AlLa$_2$Rh (Amm2) by r²SCAN => ΔE$_f$ -0.59 eV per atom
TaV4Mo (Cmmm) by r2SCAN+rVV10 => cell volume per atom 14.4 Å³ per atom
C$_6$H$_{18}$Cr$_2$N$_{12}$ (R$\bar{3}$), uniaxial strain ε = -1.6% along [1$\bar{1}$00] by HSE06 => conduction-band effective mass 3.13 mₑ
CdNa$_2$S$_4$Sn (I$\bar{4}$) by r2SCAN+rVV10 => ΔE(VB1–VB2) 0.31 eV
Bi$_2$Cs$_2$SY$_2$ (I4/mmm) by r2SCAN+rVV10 => shear modulus μ 14.0 GPa, E 35.9 GPa, Poisson's ratio (μ) 0.28, calculated density 5.49 g cm⁻³, bulk modulus (K) 24.9 GPa, universal anisotropy index (5G_V/G$_R$ + K$_V$/K$_R$ − 6) 7.1
Y5N3F4 (R-3m) by r2SCAN+D4 => bulk modulus K 122 GPa
TlClO$_4$ (thallium(I) perchlorate) (Pnma) by r²SCAN => electron effective mass along [001] 0.61 mₑ, electron effective mass along a 0.79 mₑ, b-axis electron effective mass 0.85 mₑ
CaIrZr (P4/nmm) by r²SCAN => bulk modulus K 74 GPa